We ran PBEsol+DMFT on LaRh2Si2C in I4/mmm, tetragonal and found that its electronic heat capacity coefficient γ is 6.888 mJ/(mol K²). When Ru7Ir in P4/mmm, tetragonal is calculated with PBEsol+DMFT, the electronic heat capacity coefficient γ is 90.80 mJ/(mol K²). We ran PBEsol+DMFT on Rh3In2S2 in R-3m, rhombohedral and found that its electronic heat capacity coefficient γ is 8.120 mJ/(mol K²). When a slab cut parallel to the (001) plane of ScNbGe (about 7 Å thick (on the ordered crystal's own axes), with As for the outermost Sc) is calculated with PBEsol+DMFT, the electronic heat capacity coefficient γ is 2.232 mJ/(mol K²).